At the DFT (r2SCAN) level, FeRh$_{5}$ (Cmmm, orthorhombic) (remark: metallic, and in good metals electrons carry most of the heat) shows a bulk/shear modulus ratio of 1.91, a speed of sound (longitudinal) of 6.09 km/s, a transverse elastic wave velocity v$_{t}$ of 3.38 km/s, an average elastic wave velocity v$_{m}$ of 3.77 km/s, a Debye temperature of 471 K and a κ$_{min}$ of 1.3 W/m·K. According to r²SCAN + SOC, Ca2GaAlO5 (Ima2) has a SOC-induced valence-band spin splitting of 0.00 meV and a conduction-band spin splitting Δ$_{c}$ of 0.00 meV. According to r²SCAN+rVV10, SrLaPt (Pmmn, orthorhombic) has a formation enthalpy of -0.79 eV atom⁻¹. At the DFT (r2SCAN) level, TaPdAl (I4mm, tetragonal) shows a mean atomic volume of 15.4 A^3/atom. According to SevenNet-0 (machine-learned potential), CoNi$_{3}$Cu$_{2}$Sn$_{2}$ (Fmmm, orthorhombic) (at a pressure of 3 GPa) has a lowest zone-centre optic mode frequency (negative when imaginary) of 43.19 1/cm. At the hybrid DFT (HSE06) level, Y6InAgZn4 (I4/mmm) shows a lowest zone-centre optic mode frequency (negative when imaginary) of 39.34 1/cm. According to r²SCAN+rVV10 with HSE06 band edges, the Fd$\bar{3}$m MgAl$_{2}$O$_{4}$(111)/P2/c GdTaO$_{4}$(001) heterointerface (remark: 4f levels left out) has a VBO (MgAl$_{2}$O$_{4}$ − GdTaO$_{4}$) of 0.69 eV and a CBO (MgAl$_{2}$O$_{4}$ − GdTaO$_{4}$) of 2.36 eV. At the hybrid DFT (HSE06) level, La$_{Al}$–Y$_{Al}$ in corundum (Al$_{2}$O$_{3}$) (remark: some electrons of La_Al–Y_Al(-2) may be the host's own) shows a binding energy of the complex (energy released on pairing) for La$_{Al}^{×}$ + Y$_{Al}^{×}$ + 2 e⁻ ⇌ (La$_{Al}$–Y$_{Al}$)′′ of 0.43 eV. According to r²SCAN+U+rVV10, Cu2SiO4 (P42/nnm) has an elastic shear modulus of 28 GPa and a modulus of elasticity of 79 GPa. At the r²SCAN+U shifted to the HSE06 gap level, FeV(PO$_{4}$)$_{2}$(OH)$_{2}$ (P$\bar{1}$, triclinic) shows a long-wavelength refractive index of 2.14, a high-frequency dielectric constant of 4.56, a real refractive index (589 nm) of 2.33, a Δn (long-wavelength limit) of 0.245, a refractive-index anisotropy at 589 nm of 0.372 and a V$_{d}$ of 6.0. According to DFT (r2SCAN), Mg$_{2}$CuAg (P4/mmm, tetragonal) has an interband part of Im ε(ω) at a photon energy of 3 eV of 3.8 and an interband part of Im ε(ω) at a photon energy of 5 eV of 2.6. At the r²SCAN+rVV10 level, C$_{11}$H$_{19}$Cl$_{4}$N$_{3}$O$_{2}$Sn (P$\bar{1}$, triclinic) shows an EFG V$_{zz}$ (Sn) of 2.65 ×10²¹ V/m² and an EFG asymmetry (Sn) of 0.06. At the r²SCAN+rVV10 and r²SCAN level, PbO (Pmn2$_{1}$, orthorhombic) (remark: signs depend on the cell's orientation) shows a piezoelectric coefficient e15 of -3.65 C/m2, a piezoelectric coefficient e24 of 0.05 C/m2, a piezoelectric coefficient e31 of -1.75 C/m2, a piezoelectric coefficient e32 of -0.19 C/m2 and a piezoelectric coefficient e33 of -4.25 C/m2. At the DFT (r2SCAN) level, Y2CoAgC (P4/mmm) shows a formation enthalpy of -0.38 eV atom⁻¹. At the r²SCAN+U+rVV10 level, TlCoCrCl$_{6}$ (C2, monoclinic) shows an energy above the ground-state hull of 41 meV/atom, a crystallographic density D$_{x}$ of 3.73 g/cc and a formation energy with SOC of -1.204 eV atom⁻¹. According to DFT (r2SCAN), Sc$_{2}$NiGe$_{3}$ (Cm, monoclinic) has an unscreened free-carrier plasma energy ħω_p of 3.26 eV, a minimum Drude plasma frequency over polarization directions of 3.01 eV, a lowest bulk plasmon energy of 17.11 eV, a total solar absorptance of an opaque surface of 42 %, a visible light transmittance of a 10 nm film of 21 % and a spectral width of the hyperbolic regime of 0.00 eV.